Cd5PbSe4Te2 [No. 156] | r2SCAN+rVV10 | unit-cell volume (Z = 1) 384.4 Å³
SnZnSeTe [Pm] | DFT-r2SCAN | unit-cell volume (Z = 1) 123.5 Å³
O2SiV [No. 166] | DFT-r2SCAN | unit-cell volume (hexagonal axes, 12 atoms) 115.4 Å³ | volume per atom 9.613 Å³
Co2Ir [No. 164] | DFT-PBEsol (remark: not the ground state) | unit-cell volume (3 atoms) 35.80 Å³ | volume per atom 11.93 Å³
FS2Sb [No. 131] | SevenNet-0 (machine-learned potential) | unit-cell volume (8 atoms) 229.5 Å³
GaKRb2Sb2 [No. 72] | r2SCAN+rVV10 | unit-cell volume (Z = 4) 921.4 Å³
Ag9Au [No. 83] | GFN1-xTB (tight binding) | unit-cell volume 190.0 Å³ | number of atoms in the cell 10
AsGa2InP2 [No. 119] | DFT-r2SCAN | unit-cell volume 273.9 Å³ | number of formula units Z 2
CaI2 [No. 136] | DFT-PBEsol | unit-cell volume 247.1 Å³ | number of atoms in the cell 6
Ca8Mo15O32Ta [No. 5] | r2SCAN+U | unit-cell volume (112 atoms) 1415 Å³ | volume per atom 12.63 Å³
D019 Ni3Sn | DFT-HSE06 | unit-cell volume 99.79 Å³ | number of atoms in the cell 8 | volume per atom 12.47 Å³
Al4GaN5 [No. 82] | DFT-r2SCAN | unit-cell volume 212.0 Å³ | number of formula units Z 2 | volume per atom 10.60 Å³
Al2N4ScY [No. 47] | DFT (LDA) | unit-cell volume 85.51 Å³ | number of atoms in the cell 8
As3GaIn4Sb2 [No. 8] | DFT-PBEsol | unit-cell volume 585.8 Å³ | number of formula units Z 2
OsRh3B8 [Amm2] | DFT-r2SCAN | unit-cell volume (24 atoms) 220.5 Å³ | volume per atom 9.189 Å³
Cu8W [No. 139] | DFT-r2SCAN | unit-cell volume 217.9 Å³ | number of atoms in the cell 18
Zr4O2N3F3 [P1] | r2SCAN+D4 | unit-cell volume 148.0 Å³ | number of atoms in the cell 12
CNNbV [No. 156] | PET-MAD-S 1.6 (machine-learned potential) | unit-cell volume (Z = 1) 39.43 Å³
ordered W0.5Mo0.5SSe [No. 156] | GFN1-xTB (tight binding) | unit-cell volume 108.7 Å³ | number of atoms in the cell 6
BiCuOSe [P4/nmm] | optB86b-vdW | unit-cell volume 138.8 Å³ | number of atoms in the cell 8
GeHgRb2 [No. 12] | r2SCAN+rVV10 | unit-cell volume 1237 Å³ | number of atoms in the cell 32 | volume per atom 38.65 Å³
Pb6CdSTe6 [R3m] | PET-OMAD-S (machine-learned potential) | unit-cell volume (hexagonal axes, 42 atoms) 1314 Å³ | volume per atom 31.28 Å³
SnGe [Fm-3m] | DFT-PBE | unit-cell volume 194.8 Å³ | number of formula units Z 4
Fe [I4/mmm] | MACE-MPA-0 (machine-learned potential) (remark: doubtful) | unit-cell volume 20.59 Å³ | number of atoms in the cell 2 | volume per atom 10.30 Å³